SrTlInGa2 (I-4m2) was studied in r²SCAN, where its total spin moment equals 0.00 μB per formula unit.

Within GGA-PBEsol, Ca3BN4 (No. 65) is found to have a net moment of 0.00 μB/formula unit.

TiVO4 (No. 65) was studied in GGA-PBE, where its magnetic moment per formula unit equals 1.00 μB.

NiPd4Pt8Al (R-3m) was studied in r²SCAN, where its magnetic moment per formula unit equals 0.00 μB.

RbLuAlF7 (No. 63) was studied in r²SCAN, where its total spin moment equals 0.00 μB per formula unit.

MnSO4 (Cmcm) was studied in r2SCAN+rVV10, where its magnetic moment equals 0.00 μB per formula unit.

Within TASK, HoCuS2 (No. 62) (remark: not the ground state) is found to have a magnetic moment per formula unit of 4.0 μB.

YIrPtSi2 (P4/nmm) was studied in r²SCAN, where its total spin moment equals 0.00 μB per formula unit.

BaFeSn (No. 194) was studied in r²SCAN, where its magnetic moment per formula unit equals 0.00 μB.

Within r²SCAN, Fr5Cu4O9 (No. 71) is found to have a total magnetic moment of 0.00 μB/formula unit.

V3Co4Zn (R-3m) was studied in r2SCAN+rVV10 (remark: another spin order may be lower), where its magnetic moment equals 5.00 μB per formula unit.

Sc4Cr2MnReC2Si4 (No. 1) was studied in GGA-PBEsol, where its magnetic moment per formula unit equals 0.48 μB.

CaCoNiAs2 (No. 119) was studied in GGA-PBEsol, where its total magnetization equals 0.88 μB per formula unit.

TaBeB (Pmmm) was studied in r²SCAN, where its total magnetic moment equals 0.00 μB per formula unit.

Within vdW-DF-cx, copper(I) ferrite (CuFeO2) (No. 12) is found to have a magnetic moment of 0.00 μB per formula unit.

Sc2Sn5 (No. 59) was studied in r²SCAN, where its magnetic moment equals 0.00 μB/formula unit.